First-principles data

Crystal  Symmetry  Method  Result  experiment
cementite (iron carbide)  Pnma  r²SCAN + spin-orbit coupling  anisotropy constant K 0.23 MJ/m³; E_MAE 0.019 meV per magnetic atom; magnetocrystalline anisotropy field μ₀H_A 0.28 T; dimensionless magnetic hardness (κ) 0.26; upper limit of the energy product 404 kJ/m³; spin-only magnetisation 2.11 T  magnetic anisotropy constant 0.45 MJ/m³ (298 K), saturation magnetisation 1.24 T (293 K)
HfVAl2  P4/mmm  r²SCAN + spin-orbit coupling  anisotropy constant K -0.64 MJ/m³; E_MAE -0.26 meV per magnetic atom  -
Cr2TiSe6 (chromium titanium selenide)  C2/m  r²SCAN + spin-orbit coupling  anisotropy constant K 0.11 MJ/m³; E_MAE 0.067 meV per magnetic atom; spin-only magnetisation 0.29 T  -
ScFeRu2C (scandium iron ruthenium carbide)  P4/mmm  r²SCAN + spin-orbit coupling  anisotropy constant K 0.43 MJ/m³; E_MAE 0.17 meV per magnetic atom  -
TiV3Al2  P4/nmm  r²SCAN + spin-orbit coupling  anisotropy constant K -0.15 MJ/m³; E_MAE -0.028 meV per magnetic atom  -
V-Cr-Mn compound VCr14Mn  Cmmm  r²SCAN + spin-orbit coupling  anisotropy constant K 0.010 MJ/m³; E_MAE 0.0008 meV per magnetic atom  -
Ca2MnIr4Si3 (calcium manganese iridium silicide)  P-4m2  r²SCAN + spin-orbit coupling  anisotropy constant K -3.49 MJ/m³; E_MAE -3.7 meV per magnetic atom  -
Ir-Fe-Al compound Ir2FeAl  P4/mmm  r²SCAN + spin-orbit coupling  anisotropy constant K 2.79 MJ/m³; E_MAE 0.94 meV per magnetic atom  -